Simulation summary

Task: estimate the r²SCAN+D3(BJ) result for CS2 (Pbcn) (at 2 GPa).
Answer: enthalpy with the P42/mnm phase taken as zero -10.93 meV/atom